First-principles data

When TaAl4 (space group I4/m) is calculated with r2SCAN, the mean interband ε2 from 800 to 2500 nm is 20.
We ran r2SCAN+rVV10 on NiInZrTe3 (space group P21/m) and found that its mean interband ε2 from 800 to 2500 nm is 14.
We ran r2SCAN on TaNbRhPt (space group Pmmm) and found that its mean interband ε2 from 800 to 2500 nm is 21.
We ran r2SCAN on GeHfNb (space group I4/mmm, #139) and found that its mean interband ε2 from 800 to 2500 nm is 32.
We ran r2SCAN on Fe2Ir (space group Cmcm, #63) and found that its mean interband ε2 from 800 to 2500 nm is 33.
We ran r2SCAN on Ti6BSe2 (space group P-62m) and found that its mean interband ε2 from 800 to 2500 nm is 40.
We ran r2SCAN on As2GeS3Sc6 (space group C2/m, #12) and found that its mean interband ε2 from 800 to 2500 nm is 4.4.
We ran r2SCAN on As2BaLaNi2 (space group P-3m1, #164) and found that its mean interband ε2 from 800 to 2500 nm is 17.